Computed values

Task: estimate the perturbation theory for the dielectric response (r2SCAN) result for HgGa2Se4 in I-42m.
Answer: electronic permittivity behind the polarons 7.82

Q: What does r2SCAN give for kesterite Ag2ZnGeS4 in I-4?
A: The electronic permittivity behind the polarons is 6.48 and the static permittivity behind the polarons is 9.2.

Task: estimate the perturbation theory for the dielectric response (r2SCAN) result for Be2AlAsSe2 in Pmn21.
Answer: electronic permittivity behind the polarons 6.42

Q: What does perturbation theory for the dielectric response (r2SCAN) give for MgZnSe2 in I-42d?
A: The electronic permittivity behind the polarons is 5.18.

Task: estimate the perturbation theory for the dielectric response (r2SCAN) result for Sr2MgP2 in Cmc21.
Answer: electronic permittivity behind the polarons 6.88